First-principles data

Within DFT-HSE06, LaRhPN in P4/nmm, No. 129 is found to have a theoretical bandgap energy of 0.00 eV.